First-principles data

[r2SCAN+U] Ni2Fe3RhO8 (space group C2/m): mass per unit volume = 5.83 g/cm³, E_compound − E_competing phases = -8 meV per atom